{"compound": "NiP2", "space_group": "Pnnm", "system": "Pt substituting for Ni, 1 in 8", "method": "HSE", "density of states within about 0.4 eV of the Fermi level [states/eV per atom]": 0.127}
{"compound": "Cu3SnO4", "space_group": "I4mm", "method": "r2SCAN+D3(BJ)", "density of states within about 0.4 eV of the Fermi level [states/eV per atom]": 0.381, "spin polarisation near the Fermi level [%]": -6.53, "largest spin moment on one atom [μB]": 0.603}
{"compound": "Zr3RhGa5 intermetallic", "space_group": "P31m", "method": "r2SCAN+SOC", "density of states within about 0.4 eV of the Fermi level [states/eV per atom]": 0.386}
{"compound": "Sc2Co3PtAg2 intermetallic", "space_group": "Fmmm", "method": "GGA-PBEsol", "density of states within about 0.4 eV of the Fermi level [states/eV per atom]": 0.864, "spin polarisation near the Fermi level [%]": -78.07, "shear modulus (Hill average) [GPa]": 73.58, "Young's modulus (Hill average) [GPa]": 190.8, "highest zone-centre vibration of the computed cell [cm⁻¹]": 284.9, "largest spin moment on one atom [μB]": 1.107}
{"compound": "YScGe2 (yttrium scandium germanide)", "space_group": "Pm", "method": "HSE", "density of states within about 0.4 eV of the Fermi level [states/eV per atom]": 0.406, "highest zone-centre vibration of the computed cell [cm⁻¹]": 240.1, "energy of mixing from ScGe and YGe in the Cmcm structure [meV/atom]": 30.29}
{"compound": "A15 Ti3Au", "system": "Au-site W, 6.25% W substitution", "method": "r²SCAN", "density of states within about 0.4 eV of the Fermi level [states/eV per atom]": 1.064}
{"compound": "CoPtSe4 (cobalt platinum selenide)", "space_group": "P2/m", "method": "HSE", "density of states within about 0.4 eV of the Fermi level [states/eV per atom]": 0.251}
{"compound": "Ti8AlC4 (titanium aluminum carbide)", "space_group": "I4/m", "method": "r²SCAN", "density of states within about 0.4 eV of the Fermi level [states/eV per atom]": 0.564}
{"compound": "corundum-type V2O3", "space_group": "R-3c", "system": "Zr substituting for V, 1 in 16", "method": "r²SCAN", "density of states within about 0.4 eV of the Fermi level [states/eV per atom]": 0.437, "spin polarisation near the Fermi level [%]": 99.36, "net spin moment of the cell [μB]": 31, "largest spin moment on one atom [μB]": 1.723}
{"compound": "Co4AlInGaGe", "space_group": "Pmm2", "method": "r2SCAN+rVV10", "density of states within about 0.4 eV of the Fermi level [states/eV per atom]": 0.416, "spin polarisation near the Fermi level [%]": 11.79, "largest spin moment on one atom [μB]": 0.852}
{"compound": "Nb11Cu intermetallic", "space_group": "Immm", "method": "r²SCAN", "density of states within about 0.4 eV of the Fermi level [states/eV per atom]": 1.093}
{"compound": "CaPd3Au2 intermetallic", "space_group": "R-3m", "method": "SCAN+rVV10", "density of states within about 0.4 eV of the Fermi level [states/eV per atom]": 0.524}
{"compound": "MnN", "space_group": "I4/mmm", "system": "-1% biaxial strain in the (001) plane", "method": "LDA", "density of states within about 0.4 eV of the Fermi level [states/eV per atom]": 0.818, "largest spin moment on one atom [μB]": 2.257, "magnetocrystalline anisotropy (positive for an easy axis) [meV/atom]": 0.121, "magnetocrystalline anisotropy per volume (positive for an easy axis) [MJ/m³]": 2.444, "orbital moment of the most magnetic element [μB]": -0.003, "energy relative to the unstrained cell [meV/atom]": 3.081, "experiment": "unstrained MnN (θ, tetragonally distorted rocksalt, I4/mmm): ordered moment 3.3 μB (for Mn, 298 K, neutron powder diffraction)"}
{"compound": "Sc5Ge3 (scandium germanide)", "space_group": "P63/mcm", "system": "Sc-site Nb (8-fold site), 10% Nb substitution", "method": "vdW-DF3-opt1", "density of states within about 0.4 eV of the Fermi level [states/eV per atom]": 0.746}
{"compound": "NbSn3SSe7", "space_group": "P3m1", "method": "r2SCAN+D3(BJ)-ATM", "density of states within about 0.4 eV of the Fermi level [states/eV per atom]": 0.210}
{"compound": "NbW3S2Se6", "space_group": "Imm2", "system": "W-site Ga (next to 6 Se), 1 out of 6", "method": "r2SCAN+D3(BJ)", "density of states within about 0.4 eV of the Fermi level [states/eV per atom]": 0.459}
{"compound": "NiB", "space_group": "Cmcm", "system": "O substituting for B, 1 in 12", "method": "r2SCAN-L", "density of states within about 0.4 eV of the Fermi level [states/eV per atom]": 0.382}
{"compound": "Sr3TiFe2O9", "space_group": "P4/mmm", "system": "-0.8% uniaxial strain along [110]", "method": "r²SCAN", "density of states within about 0.4 eV of the Fermi level [states/eV per atom]": 0.108, "spin polarisation near the Fermi level [%]": 24.58, "largest spin moment on one atom [μB]": 3.404, "energy relative to the unstrained cell [meV/atom]": 0.714, "uniaxial stress, positive in tension [GPa]": -2.243}
{"compound": "Ge3Sn4C5", "space_group": "P3m1", "method": "LDA", "density of states within about 0.4 eV of the Fermi level [states/eV per atom]": 0.241}
{"compound": "Mg6RhAg intermetallic", "space_group": "C2/m", "method": "r²SCAN", "density of states within about 0.4 eV of the Fermi level [states/eV per atom]": 0.326}
{"compound": "MgFe2O3 (magnesium iron oxide)", "space_group": "Immm", "system": "fixed MgCu2O3 cell", "method": "r²SCAN", "density of states within about 0.4 eV of the Fermi level [states/eV per atom]": 0.441, "spin polarisation near the Fermi level [%]": -99.96, "largest spin moment on one atom [μB]": 3.649}
{"compound": "α-TiPt", "method": "GGA-PBEsol", "density of states within about 0.4 eV of the Fermi level [states/eV per atom]": 1.007}
{"compound": "TiPt2Se3Te3", "space_group": "P3m1", "system": "neutral Ti-on-Te antisite (site 3 of 3), periodic cell with 36 atoms", "method": "r2SCAN+D3(BJ)", "density of states within about 0.4 eV of the Fermi level [states/eV per atom]": 0.440, "spin polarisation near the Fermi level [%]": 27.39, "net spin moment of the cell [μB]": 0.854, "largest spin moment on one atom [μB]": 0.298}
{"compound": "TaVPd intermetallic", "space_group": "P4mm", "system": "SL with (m, n) = (1, 1)", "method": "r²SCAN", "density of states within about 0.4 eV of the Fermi level [states/eV per atom]": 0.887}
{"compound": "Pd14CuBi intermetallic", "space_group": "Amm2", "system": "neutral missing Pd atom (site 4 of 7), periodic cell with 32 atoms", "method": "HSE", "density of states within about 0.4 eV of the Fermi level [states/eV per atom]": 0.882}
{"compound": "Y4Zn3Ga intermetallic", "space_group": "R-3m", "method": "HSE", "density of states within about 0.4 eV of the Fermi level [states/eV per atom]": 0.579}
{"compound": "La2Ni3AlGe4 (lanthanum nickel aluminum germanide)", "space_group": "P-4m2", "system": "Ge-site Ga (site 1 of 3), 12.5% Ga substitution", "method": "HISS", "density of states within about 0.4 eV of the Fermi level [states/eV per atom]": 0.292}
{"compound": "TaNbW2Co12 intermetallic", "space_group": "P3m1", "system": "neutral Ta-on-Co antisite (next to 8 Co, 1 Nb and 3 W), periodic cell with 48 atoms", "method": "GGA-PBEsol", "density of states within about 0.4 eV of the Fermi level [states/eV per atom]": 0.906, "spin polarisation near the Fermi level [%]": -1.55, "net spin moment of the cell [μB]": 3.057, "largest spin moment on one atom [μB]": 0.275}
{"compound": "BaCrS3 (barium chromium sulfide)", "space_group": "P63/mmc", "system": "Ba-site Yb, 25% Yb substitution", "method": "MS0", "remark": "4f moments left out", "density of states within about 0.4 eV of the Fermi level [states/eV per atom]": 0.508, "spin polarisation near the Fermi level [%]": 53.48, "net spin moment of the cell [μB]": 9.386, "largest spin moment on one atom [μB]": 2.644}
{"compound": "ZrPdNiSn intermetallic", "space_group": "F-43m", "method": "HSE12s", "density of states within about 0.4 eV of the Fermi level [states/eV per atom]": 0.322}
{"compound": "Ga6N3P2As", "space_group": "Pm", "system": "neutral missing N atom (site 1 of 3), periodic cell with 24 atoms", "method": "r²SCAN", "density of states within about 0.4 eV of the Fermi level [states/eV per atom]": 0.111}
{"compound": "HfTi2V6Mn3", "space_group": "Immm", "method": "r²SCAN", "density of states within about 0.4 eV of the Fermi level [states/eV per atom]": 0.978, "highest zone-centre vibration of the computed cell [cm⁻¹]": 315.2, "energy of mixing from TiV2Mn and HfV2Mn in the Immm structure [meV/atom]": 4.117}